r2SCAN run on Ir2K3H9 (P6_3/mmc) finished: volume per atom = 14 Å3/atom
r2SCAN run on SnSc3 (Pm-3m) finished: volume per atom = 23 Å3/atom
r2SCAN run on Rh5Sc3Si2 (P4/mbm) finished: volume per atom = 16 Å3/atom
r2SCAN+rVV10 run on CaTlNaBr6 (P-31c) finished: volume per atom = 31 Å3/atom
AM05 run on Cd3V (Pm-3m) (remark: not the ground state) finished: volume per atom = 18 Å3/atom
r2SCAN run on TiLuSi (P4/nmm) finished: volume per atom = 19 Å3/atom
PET-OMat-S (machine-learned potential) run on GaIn3Sc4Sr4 (I4mm), +1% strain applied along the [110] axis finished: volume per atom = 32 Å3/atom
r2SCAN run on NaTlTeF6 (P-31c) finished: volume per atom = 19 Å3/atom
r2SCAN+D3(BJ) run on POCl3 (Pmn2_1), under an applied pressure of 1.5 GPa finished: volume per atom = 24 Å3/atom
HSE12s+SOC run on RuW2NbC4 (Cmm2) finished: volume per atom = 10 Å3/atom
rev-vdW-DF2 run on Ge2S2SeTe (Pm), +1.5% biaxial strain in the (100) plane finished: volume per atom = 23 Å3/atom
LAK run on Bi3Hg4Cs (P4/mmm) finished: volume per atom = 38 Å3/atom